First-principles data

CsNa2Sn2Cl7 (Imm2) by r2SCAN+rVV10 => heat of formation -1.71 eV per atom
high-temperature barium metasilicate by DFT (r2SCAN) => barium electric field gradient (V_zz) 10.7 ×10²¹ V/m², EFG asymmetry parameter η at the Ba site 0.72, magnitude of C_Q(Ba) 61.2 MHz, highest zero-field quadrupole resonance frequency of the Ba nuclei 33.2 MHz, silicon electric field gradient (V_zz) -4.22 ×10²¹ V/m², EFG asymmetry parameter η at the Si site 0.81
crystalline Nb3Mo on amorphous HfO2 by DFT (r2SCAN) (remark: a learned potential made the glass) => work function of the separated electrode 4.461 eV, unrelaxed work of adhesion 2.743 J/m2
Nb4Mn4Ru4Al3Ga (P-43m) by PBEsol+DMFT => largest screened d-shell local moment in the paramagnetic phase 1.224 Bohr magnetons, largest instantaneous d-shell magnetic moment 2.245 Bohr magnetons, quasiparticle mass renormalization 1.945
Sc2Pt2Ga (Immm) by DFT (r2SCAN) => total DOS at the Fermi energy calculated with SOC 0.52 per eV per atom
GdCu2Zn3 (P6/mmm) by DFT (r2SCAN) => gadolinium electric field gradient (V_zz) 6.10 ×10²¹ V/m², EFG asymmetry parameter η at the Gd site 0.01, magnitude of C_Q(Gd) 187 MHz, highest zero-field quadrupole resonance frequency of the Gd nuclei 93.6 MHz, copper electric field gradient (V_zz) -2.33 ×10²¹ V/m², EFG asymmetry parameter η at the Cu site 0.06
Rb2TlPuO6 (I4/mmm) by DFT (r2SCAN) => maximum sphere-projected spin moment 1.05 Bohr magnetons
InGa2Ge2 (I4/mmm) by DFT (r2SCAN) => indium electric field gradient (V_zz) -3.12 ×10²¹ V/m², EFG asymmetry parameter η at the In site 0.00, magnitude of C_Q(In) 58.2 MHz, highest zero-field quadrupole resonance frequency of the In nuclei 9.69 MHz, gallium electric field gradient (V_zz) -1.07 ×10²¹ V/m², EFG asymmetry parameter η at the Ga site 0.00
CoSi(100) (P2_13) on top of SrTiO3(100) (Pm-3m) by r2SCAN+rVV10 => minimum distance across the interface d_min 1.70 Å, interface dipole (ID) 0.333 eV
CsMoBr4 (P2/m) by DFT (r2SCAN) => density ρ 4.21 g cm⁻³, signed distance to the hull of all other phases (positive above) 22 meV per atom, E_coh per atom 3.19 eV per atom
Pd2Au3Al2 (C2/m) by DFT (r2SCAN) => stiffness coefficient c11 185 GPa, stiffness coefficient c12 148 GPa, stiffness coefficient c13 123 GPa, stiffness coefficient c22 190 GPa, stiffness coefficient c23 128 GPa, stiffness coefficient c33 203 GPa
TaMnNiPt (Pmmm) by DFT (r2SCAN) => volume-normalized absorption cross section of a small nanosphere in water (400–700 nm) 8.8 μm²/μm³, volume-normalized absorption cross section of a small nanosphere in water (700–1350 nm) 3.1 μm²/μm³